Calculated properties

When Pt7In (space group Fm-3m) (at the lattice parameters of Hg7In) is calculated with MS1, the mean density of states in a window of roughly ±0.2 eV centred on E_F is 2.200 states/eV per atom.
When Ta2NbAsP2 (space group Amm2) (under uniaxial strain of -3% in the [001] direction) is calculated with HSE06, the mean density of states in a window of roughly ±0.2 eV centred on E_F is 0.125 states/eV per atom, the elastic strain energy is 11.23 meV per atom and the uniaxial stress σ (positive in tension) is -7.557 GPa.